First-principles data

crystal, space group, case, functional, result
BiMgVO5, P21/c, "(10-2) surface, ending in O over BiO, O, V, Mg and O, from the bulk band edges", HSE06, E_vac − E_VBM 7.84 eV
Y₅LiSe₈, F-43m, -, r2SCAN+rVV10 shifted to the HSE06 gap, direct absorption onset at α = 10 μm⁻¹ 3.43 eV; direct-transition absorption coefficient α(589 nm) 0.00 per μm; limiting efficiency of a 0.5-micrometre-thick solar cell based on the direct absorption spectrum 3.2 %
y-yttrium pyrosilicate, -, -, PBEsol, E_f -3.30 eV/atom
SnAu₅Ca₂, I4mm, -, r2SCAN, real part of the dielectric function at 633 nm -13; imaginary part of the relative permittivity at 633 nm 16